Task: estimate the r2SCAN result for WMo2N6 (#6).
Answer: net magnetic moment 0.00 μB/formula unit

Q: What does r²SCAN+rVV10 give for Ra2CoO3 (#71)?
A: The net moment is 0.00 μB per formula unit.

Q: What does r2SCAN give for CaMnAsH (#129) (remark: other calculations of this phase find no net moment)?
A: The magnetic moment per formula unit is 4.38 μB.

Task: estimate the HSE03 result for MnPd4Au (#2).
Answer: net moment per formula unit 0.00 μB

Q: What does HSEsol give for TaCo8 (#139)?
A: The total spin moment is 13.14 μB per formula unit.

Q: What does r²SCAN+rVV10 give for Cu2MoO6 (C2/m) (remark: the magnetic order is undecided)?
A: The total magnetic moment is 0.00 μB per formula unit.

Task: estimate the r2SCAN result for SnNbO3F (#33).
Answer: total spin moment 0.00 μB/formula unit

Task: estimate the r²SCAN+rVV10 result for paraelectric SbSI.
Answer: magnetic moment per formula unit 0.00 μB

Q: What does r2SCAN give for SrCa2Mg6N6 (#164)?
A: The magnetic moment per formula unit is 0.00 μB.

Task: estimate the PBEsol result for CoIrGa (#123).
Answer: total spin moment per formula unit 1.51 μB

Task: estimate the PBEsol result for Co2Ni3Al2 (#12) (remark: another spin order may be lower).
Answer: magnetic moment 3.05 μB/formula unit

Q: What does r2SCAN give for Sc2Rh3Ge5 (#36)?
A: The total spin moment per formula unit is 0.00 μB.

Task: estimate the SCAN result for cubic perovskite PbVO3.
Answer: net moment 1.0 μB per formula unit

Task: estimate the r²SCAN+D4 result for ScTe5 (#63).
Answer: net moment 0.00 μB per formula unit

Q: What does r²SCAN+rVV10 give for In4Al4SbAs7 (#3)?
A: The total spin moment per formula unit is 0.00 μB.

Q: What does r²SCAN+U give for Mn2NF (#122)?
A: The total spin moment is 0.00 μB per formula unit.